YRhCoP2 (I-4m2), fixed CaRhCoP2 cell by LDA → density of states within about 0.2 eV of the Fermi energy 0.674 states/eV per atom, maximum site-projected spin moment 0.000 μB
KAl2Br8 (P-1) by r²SCAN+rVV10 → effective mass of electrons 45.00 m0
UTi4N4 (I4/m) by r²SCAN → bulk modulus B0 217 GPa
MgAlInHfO6 (R3) by BLYP → direction-averaged hole mass mh (harmonic mean) 2.761 m0
B2CN2 (Pmn2_1) by HSE → average volume per atom 5.8 A^3/atom
RbDyMgTe3 (Cmcm) by r²SCAN+rVV10 → conduction-band density-of-states effective mass 0.65 m0, conduction-band effective DOS at 300 K 1.3e+19 per cm³, energy separation between the two lowest conduction bands 0.21 eV, hole effective mass mh* 0.57 m0, hole density-of-states effective mass 0.88 m0, valence-band effective DOS at 300 K 2.1e+19 per cm³
InAsTe3 (P2_1/m) by HSE06+SOC → smallest principal electron effective mass 0.12 m0, electron effective mass along the heaviest direction 0.67 m0, conduction-band density-of-states effective mass 0.25 m0, conduction-band effective DOS at 300 K 3.1e+18 per cm³
FeGeO3 (Pmma) by r²SCAN+rVV10 → density of states within about 0.2 eV of the Fermi energy 0.095 states/eV per atom, spin polarisation near the Fermi level -85.44 %, maximum site-projected spin moment 3.539 μB